AgTlTe (space group Pnma, orthorhombic), N atom occupying a Te lattice site, under the most favorable growth conditions for the defect
functional: r2SCAN+rVV10 with HSE06 band edges
remark: further charges may be stable
formation energy in the +1 charge state with the Fermi level at the valence band maximum: 4.51 eV
formation energy in the -1 charge state with the Fermi level at the valence band maximum: 4.72 eV